Simulation summary

- luzonite-type In0.75Ga0.25As [P-43m, No. 215], Zn_i center: r2SCAN+rVV10 binding energy of one added Zn atom -1.95 eV, voltage for one added Zn atom -0.97 V, volume that one added Zn atom takes up 19.1 Å³, change of the cell's net moment with one Zn atom added 0.00 μB